Simulation summary

[r2SCAN] HfIr2Cu (P4/mmm, #123): (V_xx − V_yy)/V_zz at the Hf site = 0.00, principal component of the electric field gradient at the copper site = -1.93 ×10²¹ V/m², (V_xx − V_yy)/V_zz at the Cu site = 0.00
[r2SCAN] Ba4LaSn3O12 (Im-3m, #229): (V_xx − V_yy)/V_zz at the Sn site = 0.00